{"compound": "Pt4AuZn5", "space_group": "P4/mmm", "method": "r²SCAN", "N(E_F) with SOC [per eV per atom]": 0.23}
{"compound": "NaAm3I8", "space_group": "R-3m", "method": "r²SCAN+rVV10", "N(E_F) with SOC [per eV per atom]": 1.45}
{"compound": "Ru2TaGe", "space_group": "I4/mmm", "method": "r²SCAN", "N(E_F) with SOC [per eV per atom]": 0.44}
{"compound": "MnPd4Au7", "space_group": "P-1", "method": "r²SCAN", "N(E_F) with SOC [per eV per atom]": 0.36}
{"compound": "LiCuPu2O8", "space_group": "Cmmm", "method": "r²SCAN", "N(E_F) with SOC [per eV per atom]": 0.05}
{"compound": "Sr3PdPt8", "space_group": "R-3m", "method": "r²SCAN", "N(E_F) with SOC [per eV per atom]": 0.61}
{"compound": "Nb9Pt4Ga", "space_group": "I4/mcm", "method": "r²SCAN", "N(E_F) with SOC [per eV per atom]": 0.69}
{"compound": "RhPt3Sn2", "space_group": "Pmc21", "method": "r²SCAN", "N(E_F) with SOC [per eV per atom]": 0.33}